Compound  Symmetry  System  Theory  Remark  Result  measured
MAX-phase Ti₂CGe  -  +1% biaxial strain in the (0001) plane  DFT (r2SCAN)  -  near-Fermi-level density of states (DOS, window half-width ≈ 0.2 eV) 0.397 states/eV per atom; E_strained − E_unstrained 2.731 meV per atom; ⟨σ∥⟩ (tension positive) 3.224 GPa  -
L12 Co₃Ta  -  -1% uniaxial strain along [001]  DFT (PBE)  -  near-Fermi-level density of states (DOS, window half-width ≈ 0.2 eV) 0.991 states/eV per atom; Fermi velocity averaged over the Fermi surface 2.455 10⁵ m/s; E_strained − E_unstrained 1.026 meV per atom; σ (uniaxial, tension positive) -2.559 GPa  -
NaCl-type indium monotelluride  -  at 6 GPa  DFT (PBE)  -  near-Fermi-level density of states (DOS, window half-width ≈ 0.2 eV) 0.405 states/eV per atom; Fermi velocity averaged over the Fermi surface 11.20 10⁵ m/s  -
rock-salt ScS  Fm-3m  at 2.5 GPa  DFT (PBEsol)  -  near-Fermi-level density of states (DOS, window half-width ≈ 0.2 eV) 0.489 states/eV per atom; Fermi velocity averaged over the Fermi surface 7.694 10⁵ m/s; isotropic shear modulus μ (Hill approximation) 63.67 GPa; isotropic Young's modulus in the Voigt–Reuss–Hill (VRH) scheme 162.6 GPa; elastic stiffness c11 301.1 GPa; elastic stiffness c12 31.66 GPa  -
hcp magnesium  P6₃/mmc, #194  -  DFT (PBE)  -  near-Fermi-level density of states (DOS, window half-width ≈ 0.2 eV) 0.380 states/eV per atom  -
cubic iron  Fm3̄m, #225  -  optB86b-vdW  doubtful  near-Fermi-level density of states (DOS, window half-width ≈ 0.2 eV) 1.689 states/eV per atom; Fermi velocity averaged over the Fermi surface 3.673 10⁵ m/s; isotropic shear modulus μ (Hill approximation) 180.9 GPa; isotropic Young's modulus in the Voigt–Reuss–Hill (VRH) scheme 452.7 GPa; elastic stiffness c11 448.3 GPa; elastic stiffness c12 230.3 GPa  Fe (Im-3m): Young's modulus = 210 GPa (99% Fe); Fe (α, Im-3m): shear modulus = 80 GPa (298 K)
hexagonal RuLaSi  P6₃/mmc, #194  -  DFT (PBEsol)  -  near-Fermi-level density of states (DOS, window half-width ≈ 0.2 eV) 0.712 states/eV per atom; directionally averaged bare plasma frequency 4.234 eV; Drude ħω_p (ab-plane component) 4.335 eV; free-carrier plasma energy in the c direction 4.024 eV; bulk resistivity × MFP, directional mean 14.54 10⁻¹⁶ Ω m²; basal-plane ρλ 14.61 10⁻¹⁶ Ω m²  -
tetragonal Ir₂AgNi  P4/mmm, #123  on the lattice of NiAgCu2  DFT (r2SCAN)  -  near-Fermi-level density of states (DOS, window half-width ≈ 0.2 eV) 1.180 states/eV per atom; maximum spin magnetic moment on a single atom 0.001 μB; directionally averaged bare plasma frequency 7.336 eV; Drude ħω_p (ab-plane component) 7.581 eV; free-carrier plasma energy in the c direction 6.821 eV; bulk resistivity × MFP, directional mean 4.788 10⁻¹⁶ Ω m²  -